Simulation summary

Task: estimate the r²SCAN with HSE06 band edges result for a Mg dopant on a Ga site (MgGa) in GaZnON in Pca2₁ (in equilibrium with the phases into which the crystal would decompose) (remark: further charges may be stable).
Answer: defect formation energy at the valence band maximum (q = 0) 3.33 eV and defect formation energy at the valence band maximum (q = -1) 4.14 eV

Q: What does r²SCAN+rVV10 give for La₂NI₃ in C2/m (at 600 K)?
A: The median mean free path of heat-carrying phonons is 8.1 nm, the median v_g (heat carriers) is 1.5 km s⁻¹ and the median relaxation time τ of the heat carriers is 5.1 ps.

Q: What does r²SCAN+D3(BJ) give for Sn₂TiS₆ in R3̄?
A: The unit-cell edge length a is 6.240 Å, the unit-cell edge length c is 17.59 Å, the density is 4.011 g cm⁻³ and the mean nearest-neighbor separation is 2.487 Å.

Q: What does DFT (r2SCAN) give for ZrZn₂K₂S₅ in C2/m?
A: The shear modulus is 21 GPa and the elastic modulus (E) is 52 GPa.

Task: estimate the DFT (PBEsol) result for Pt2Mo-type Ni₂V in Immm (+1.6% biaxial strain in the (010) plane).
Answer: wavenumber of the lowest-lying optical phonon at the Brillouin zone centre (negative if imaginary) 196.5 1/cm

Task: estimate the r²SCAN+rVV10 result for SiAs4Te8 in F-43m.
Answer: incompressibility 32 GPa

Q: What does DFT (r2SCAN) give for La₁₀Ge₃Te₃ in P6̄2m?
A: The total magnetic moment per atom is 0.2 μ_B/atom.

Task: estimate the r²SCAN+rVV10 result for PtRhLa₄Br₂ in P2/m.
Answer: real part of the dielectric function at 633 nm 2.1 and Im(ε) at 633 nm 6.4